Q: What does r²SCAN+rVV10 give for TcBr3 (P63/mcm)?
A: The calculated minimum direct energy gap is 0.10 eV.

Q: What does r²SCAN with HSE06 band edges give for F vacancy in BaZnF4 (Cmc21) (site 4a at 0 0.47 0.36, in the growth that favours it most)?
A: The E$_{form}$ (E$_{F}$ at midgap) is -0.19 eV.

Q: What does r²SCAN+U give for SrCo$_{2}$(AsO$_{4}$)$_{2}$ (R$\bar{3}$, No. 148)?
A: The u$_{rms}$ of O along c at 298 K is 0.105 angstrom and the rms displacement of O perpendicular to c at 298 K is 0.098 angstrom.

Task: estimate the GGA-PBEsol result for Zr$_{3}$NbSi$_{2}$C$_{2}$ (P3m1, No. 156).
Answer: softest optical mode frequency at q = 0 (negative if unstable) 89.85 cm-1, basal-plane ρ$_{e}$-ph at 300 K 40.78 uOhm cm, phonon-limited resistivity along the c axis at 300 K 59.96 uOhm cm, electron-phonon coupling constant λ 0.682 and electron mean free path λ (300 K) 3.543 nm

Task: estimate the r²SCAN result for W$_{2}$Fe$_{3}$Pt$_{4}$ (C2/m, No. 12).
Answer: worst-axis ρ$_{0λ}$ 24.8 ×10⁻¹⁶ Ω m² and spin polarization of the current -18 %

Task: estimate the r²SCAN result for Ta2PdGa3 (P63/mmc).
Answer: zz component of the Ta electric-field-gradient tensor in its principal axis system -8.61 ×10²¹ V/m², electric field gradient asymmetry η at the tantalum nucleus 0.00, Ta quadrupolar coupling magnitude 660 MHz, highest ν$_{NQR}$(Ta) 141 MHz, zz component of the Pd electric-field-gradient tensor in its principal axis system 4.82 ×10²¹ V/m² and electric field gradient asymmetry η at the palladium nucleus 0.00

Q: What does GGA-PBEsol give for Hf2Al (P63/mmc)?
A: The near-Fermi-level density of states (DOS, window half-width ≈ 0.2 eV) is 0.863 states/eV per atom, the shear modulus (VRH average) is 63.40 GPa, the VRH-averaged elastic modulus E is 161.5 GPa, the second-order elastic constant C$_{11}$ is 207.4 GPa, the second-order elastic constant C$_{12}$ is 106.2 GPa and the second-order elastic constant C$_{13}$ is 54.97 GPa.

Q: What does HSE give for CsK$_{2}$Sr$_{2}$Cl$_{7}$ (C2/m, No. 12)?
A: The calculated band-gap energy is 5.98 eV.

Q: What does r²SCAN give for Sc$_{5}$Ni$_{4}$In (P4/mmm, No. 123)?
A: The 450 nm reflectance is 38 %, the 550 nm reflectance is 37 %, the 633 nm reflectance is 37 % and the 650 nm reflectance is 38 %.

Task: estimate the HSEsol+SOC result for a (11$\bar{2}$0)-oriented PdAuIn surface (R$\bar{3}$m, No. 166) (6.6 Å thin film).
Answer: work function Φ 4.58 eV

Q: What does r²SCAN with spin–orbit coupling give for C$_{26}$H$_{24}$N$_{2}$O$_{10}$S$_{2}$Zn (P$\bar{1}$, No. 2)?
A: The spin splitting ΔE$_{VB}$ is 0.00 meV, the spin-splitting coefficient α$_{VB}$ is 0.00 eV Å, the conduction-electron spin splitting is 0.00 meV and the linear spin-splitting coefficient of the conduction band is 0.00 eV Å.

Task: estimate the r²SCAN+rVV10 result for Fm-3m CaTe(100) on P42/nmc HfO2(001).
Answer: work of interfacial separation 0.758 J/m2, shortest nearest-neighbor distance across the interface 2.25 angstrom and interfacial dipole energy -0.417 eV

Task: estimate the r²SCAN result for Hf$_{2}$ZrV$_{9}$ (R$\bar{3}$m, No. 166).
Answer: Hf 5d contribution to N(E$_{F}$) in states per eV per Hf atom 1.07, Zr 4d contribution to N(E$_{F}$) in states per eV per Zr atom 1.12 and V 3d contribution to N(E$_{F}$) in states per eV per V atom 0.97

Task: estimate the HSE result for CuMn$_{2}$Ti$_{3}$(PO$_{4}$)$_{6}$ (P1, No. 1).
Answer: calculated band-gap energy 3.52 eV

Task: estimate the HSE06 with spin–orbit coupling result for holes in ZnTe (P6$_{4}$22, No. 181).
Answer: peak relaxation-time-normalized power factor at 300 K 6.0 ×10¹⁰ W/(m K² s), peak relaxation-time-normalized power factor at 600 K 15 ×10¹⁰ W/(m K² s) and peak relaxation-time-normalized power factor at 900 K 25 ×10¹⁰ W/(m K² s)

Task: estimate the r²SCAN result for SrPtGaAl$_{2}$ (I4mm, No. 107).
Answer: Sr 4d contribution to N(E$_{F}$) in states per eV per Sr atom 0.36, Pt 5d contribution to N(E$_{F}$) in states per eV per Pt atom 0.21, Ga 4s contribution to N(E$_{F}$) in states per eV per Ga atom 0.030, Ga 4p contribution to N(E$_{F}$) in states per eV per Ga atom 0.39 and Al 3p contribution to N(E$_{F}$) in states per eV per Al atom 0.30

Task: estimate the r²SCAN with HSE06 band edges result for Ho on the Ca site in SrCa$_{5}$O$_{6}$ (C2/m, No. 12) (Wyckoff 2d, x = 0, y = 0.5, z = 0.5, most favourable chemical potentials for this defect).
Answer: E$_{form}$ at the VBM (q = +1) -4.08 eV and E$_{form}$ at the VBM (q = 0) 1.08 eV

Task: estimate the HSE06 with spin–orbit coupling result for Sr2ZnN2 (I4/mmm).
Answer: Seebeck tensor component S$_{aa}$ at 900 K without doping 206 μV K⁻¹ and Seebeck coefficient along c at zero doping and T = 900 K -1104 μV K⁻¹

Task: estimate the r²SCAN+rVV10 result for ScSiTe$_{3}$ (P$\bar{3}$1m, No. 162).
Answer: calculated minimum direct band gap with spin-orbit coupling 1.07 eV

Task: estimate the r²SCAN result for TaCuGe$_{2}$ (P4/nmm, No. 129).
Answer: real dielectric function ε$_{1}$(633 nm) 9.1 and imaginary dielectric function ε$_{2}$(633 nm) 30

Q: What does GGA-PBEsol give for chalcopyrite MgSiAs$_{2}$ ((001)-plane biaxial strain: +3%)?
A: The softest optical mode frequency at q = 0 (negative if unstable) is 74.80 cm-1.

Task: estimate the PBEsol+DMFT at 600 K with a fixed double counting, paramagnetic result for Fe5Si3 (Pbam) (double counting: fixed, bands: pbesol, kelvin: 600).
Answer: calculated paramagnetic-phase band gap from dynamical mean-field theory 0.0 eV, DMFT mass renormalization 2.62, Sommerfeld parameter γ per f.u. in dynamical mean-field theory (DMFT) 100.1 mJ/(mol K²), largest dynamically screened local magnetic moment along a single axis in the paramagnetic phase (DMFT) 1.26 μB and largest instantaneous local magnetic moment along one axis from DMFT 2.04 μB
Experiment gives Fe5Si3 (P63/mcm) a band gap of 0 eV (metallic, no gap).

Task: estimate the HSE result for F on the O site adjacent to an O-site vacancy in monoclinic Ga$_{2}$O$_{3}$.
Answer: metastable (2+/3+) triple donor level above the valence band 2.87 eV, metastable (2+/3+) triple donor level below the conduction band 1.31 eV, metastable (+/2+) double donor level above the valence band 1.61 eV and metastable (+/2+) double donor level below the conduction band 2.58 eV

Task: estimate the r²SCAN with HSE06 band edges result for a Sc-site vacancy in ScWN$_{3}$ (R3c, No. 161) (Δμ from equilibrium with the host's decomposition products) (remark: further charges may be stable).
Answer: E$_{form}$ (E$_{F}$ at midgap) 2.66 eV

Q: What does r²SCAN give for a (0001)-oriented Li$_{13}$Sn$_{5}$ surface (P$\bar{3}$m1, No. 164) (Li-terminated, with Li and Sn beneath)?
A: The work function Φ is 2.79 eV.

Q: What does OFR2 give for CaRuCuSi2 (I-4m2) (-1.5% biaxial strain in the (001) plane)?
A: The volume is 15.9 Å3/atom.

Q: What does r²SCAN+SOC give for YZrP$_{2}$ (R$\bar{3}$m, No. 166)?
A: The near-Fermi-level density of states (DOS, window half-width ≈ 0.2 eV) is 0.378 states/eV per atom and the average electron speed at the Fermi level is 6.393 10⁵ m/s.

Q: What does r²SCAN give for FeRh$_{5}$Zn$_{4}$ (P4/mmm, No. 123)?
A: The per-atom electron population of the occupied Fe(3d) states is 6.4, the occupied Fe 3d band centre relative to E$_{F}$ is -3.75 eV, the per-atom electron population of the occupied Rh(4d) states is 8.6, the occupied Rh 4d band centre relative to E$_{F}$ is -2.15 eV, the per-atom electron population of the occupied Zn(3d) states is 10 and the occupied Zn 3d band centre relative to E$_{F}$ is -6.76 eV.

Task: estimate the GGA-PBEsol result for AcLaTl$_{2}$Se$_{2}$S$_{2}$ (P2/m, No. 10) (+0.75% [010]/[100] shear strain).
Answer: softest optical mode frequency at q = 0 (negative if unstable) 18.62 cm-1, ⟨ε$_{∞}$⟩ 7.474 and orientationally averaged refractive index in the long-wavelength limit 2.734

Task: estimate the r²SCAN result for PdAg$_{4}$Au$_{5}$ (P4/mmm, No. 123).
Answer: N(E$_{F}$) 0.30 per eV per atom

Q: What does HSE give for Sn(OH)Cl (C2/m)?
A: The calculated minimum direct energy gap is 3.29 eV, the calculated band gap including spin-orbit coupling is 3.23 eV and the calculated minimum direct band gap with spin-orbit coupling is 3.26 eV.

Q: What does r²SCAN+rVV10 give for Tl$_{2}$PaBr$_{6}$ (P2$_{1}$/c, No. 14)?
A: The mean Tl Bader volume is 31.8 Å3, the mean Pa Bader volume is 20.4 Å3 and the mean Br Bader volume is 38.0 Å3.